orthorhombic GeS (Pnma) / r2SCAN+rVV10 / volume of the conventional unit cell (8 atoms): 168.0 Å³
CdSc2Zn (P4/mmm, tetragonal) / r²SCAN / volume of the conventional unit cell: 80.43 Å³ / number of formula units Z: 1
AgIn2S3I (Cm, monoclinic) / r²SCAN / volume of the conventional unit cell (Z = 2): 397.9 Å³ / volume per atom: 28.42 Å³
AgInZnSiTe4 (I-4, tetragonal) / SCAN+rVV10 / volume of the conventional unit cell (Z = 2): 517.8 Å³ / volume per atom: 32.36 Å³
MoHg7 (Fm-3m, cubic) / PBEsol / volume of the conventional unit cell (Z = 4): 653.5 Å³
α-lithium aluminum hexahydride / r²SCAN / volume of the conventional unit cell (hexagonal axes): 519.6 Å³ / number of formula units Z: 6
LiCa2AlSi2 (Ibam) / r²SCAN / volume of the conventional unit cell (Z = 4): 509.3 Å³
LuMnO3 (Pnma) / r²SCAN / volume of the conventional unit cell: 218.4 Å³ / number of atoms in the cell: 20
LaTiTaO6 (P-31c) / PBE / volume of the conventional unit cell (Z = 2): 247.9 Å³
monoclinic lanthanum niobate / r²SCAN / volume of the conventional unit cell (24 atoms): 335.8 Å³
AlYCu2 (Fm-3m, cubic) / PET-OMAD-S (machine-learned potential) / volume of the conventional unit cell (16 atoms): 259.2 Å³ / volume per atom: 16.20 Å³
NiPb2 (Pnnm, orthorhombic) / revPBE / volume of the conventional unit cell (Z = 2): 149.4 Å³